Computed values

According to DFT-PBEsol, Ru3AlCo3 [R3m] (-3.6% uniaxial strain along [0001], other dimensions held) (remark: not the ground state) has a nearest-neighbor distance averaged over all atoms of 2.460 Å, a minimum first-shell coordination distance d_min of Al of 2.545 Å and a maximum first-shell Al–neighbour separation r_max of 2.631 Å. At the DFT-PBEsol level, the (100) surface of VGe2 [I4/mmm] (8.1 Å film) shows a nearest-neighbor distance averaged over all atoms of 2.601 Å, a distance between the top and bottom atomic planes of the slab of 6.570 Å and a separation of the closest pair of atoms of 2.548 Å. At the DFT-HSE06 level, Cs2K4I5Br [Amm2, No. 38] (sheared by +3.6% between the [001] and [010] axes) shows a nearest-neighbor distance averaged over all atoms of 3.510 Å, a minimum first-shell coordination distance d_min of K of 3.300 Å and a maximum first-shell K–neighbour separation r_max of 3.964 Å. At the DFT-r2SCAN level, the (010) Pd6AuSb2 surface [C2/m, No. 12] (film thickness 4.1 Å) shows a nearest-neighbor distance averaged over all atoms of 2.687 Å, a distance between the top and bottom atomic planes of the slab of 2.424 Å and a separation of the closest pair of atoms of 2.637 Å. At the DFT-r2SCAN level, the (11-20) Sc3Sb2S surface [P-3m1, No. 164] (film thickness 7.8 Å) shows a nearest-neighbor distance averaged over all atoms of 2.704 Å, a distance between the top and bottom atomic planes of the slab of 6.631 Å and a separation of the closest pair of atoms of 2.536 Å. At the DFT-PBEsol level, FeRh2In [P4/mmm, No. 123] (magnetic ordering: 120° spiral) shows a nearest-neighbor distance averaged over all atoms of 2.672 Å. According to DFT-r2SCAN, the (100) In2GaTe2Se surface [Imm2, No. 44] (film thickness 8.4 Å) has a nearest-neighbor distance averaged over all atoms of 2.774 Å, a distance between the top and bottom atomic planes of the slab of 7.002 Å and a separation of the closest pair of atoms of 2.569 Å. At the DFT-r2SCAN level, Ti2HfNbC4 [P4mm, No. 99] (same cell size and shape as Ti2TaNbC4) shows a nearest-neighbor distance averaged over all atoms of 2.143 Å and a mean bond length between the Hf site and its 6 nearest neighbours of 2.228 Å.